NaTlHfCl6 in P-31c / r2SCAN+rVV10 / Hf–Cl nearest-neighbor distance 2.46 Å / Na–Cl nearest-neighbor distance 2.76 Å / Tl–Cl nearest-neighbor distance 3.14 Å
MnRhPdGe in I-4m2 / DFT-r2SCAN / Mn–Pd nearest-neighbor distance 2.65 Å / Mn–Rh nearest-neighbor distance 2.65 Å / Rh–Ge nearest-neighbor distance 2.65 Å
C14H22Cl4N4 in P-1 / r2SCAN+rVV10 / H–N nearest-neighbor distance 1.05 Å / C–H nearest-neighbor distance 1.08 Å / C–C nearest-neighbor distance 1.38 Å / H–Cl nearest-neighbor distance 1.98 Å
NaHg2O2Br in P6_222 / DFT-r2SCAN / Hg–O nearest-neighbor distance 2.02 Å / Na–O nearest-neighbor distance 2.35 Å / Hg–Br nearest-neighbor distance 3.24 Å